Simulation summary

La4 P1 Te3 (space group R-3m); r2SCAN+rVV10; imaginary part of the interband dielectric function at 0.5 eV: 48; imaginary part of the interband dielectric function at 0.75 eV: 12; imaginary part of the interband dielectric function at 1 eV: 4.1; imaginary part of the interband dielectric function at 1.25 eV: 2.7; imaginary part of the interband dielectric function at 1.5 eV: 2.5; imaginary part of the interband dielectric function at 2 eV: 2.4
FeCoPt2 (space group I4/mmm), (100) surface, 9.4 Å film; PBEsol; density of states within about 0.2 eV of the Fermi energy: 0.926 states/eV per atom; spin polarization P close to the Fermi level: -59.69 %; largest local spin magnetic moment μ_spin: 3.193 μ_B
wurtzite AlN (space group P63mc), C on N's site next to Li on Al's site; HSE06 (remark: C_N–Li_Al(+2) has rearranged away from the named sites; C_N–Li_Al can rearrange into a lower defect); metastable double donor level (+/2+) above E_v: 2.27 eV; metastable double donor level (+/2+) below E_c: 3.33 eV
Ag2 Ge1 Pb1 S4 (space group Ama2), hole transport; r2SCAN + spin-orbit coupling (remark: The undoped crystal's own electrons and holes change the coefficient by 10 μV/K or more up to 10¹⁸ per cm³ at 900 K, and the second set's often at heavier doping and lower temperature too. Those values hang on the gap, and on giving electrons and holes the same relaxation time. r2SCAN usually makes a gap too narrow); Seebeck coefficient at room temperature and a carrier concentration of 1e+18 cm⁻³: 554 μV/K; Seebeck coefficient at room temperature and a carrier concentration of 1e+19 cm⁻³: 358 μV/K; Seebeck coefficient at room temperature and a carrier concentration of 1e+20 cm⁻³: 174 μV/K; Seebeck coefficient at room temperature and a carrier concentration of 1e+21 cm⁻³: 44 μV/K
F5 H1 K6 (space group C2/m); r2SCAN; number of electrons in occupied 3p states per K atom: 6.0; centre of gravity of the occupied K 3p states with respect to the top of the valence band: -12.29 eV; number of electrons in occupied 1s states per H atom: 1.6; centre of gravity of the occupied H 1s states with respect to the top of the valence band: -0.05 eV; number of electrons in occupied 2p states per F atom: 5.8; centre of gravity of the occupied F 2p states with respect to the top of the valence band: -2.86 eV
Bi1 Mg2 Sn1 (space group P1); r2SCAN+rVV10; DOS(E_F) (with SOC): 0.07 per eV per atom
Mo1 P2 Ru3 (space group Pmc2_1); r2SCAN; unscreened plasma frequency: 1.81 eV; √⟨v_F²⟩: 2.23 ×10⁵ m/s; resistivity–mean free path product (ρλ): 35.4 ×10⁻¹⁶ Ω m²; lowest Drude plasma frequency: 1.32 eV; ω_p,max: 2.16 eV; figure of merit ρλ along the optimal transport axis: 26.5 ×10⁻¹⁶ Ω m²
ZrNBr (space group R-3m); r2SCAN+rVV10; bandgap pressure coefficient α_P: -38.7 meV/GPa; computed derivative of the band gap with respect to ln V: 1.58 eV; computed direct-gap volume deformation potential a_V: -0.46 eV; bulk modulus B: 40.8 GPa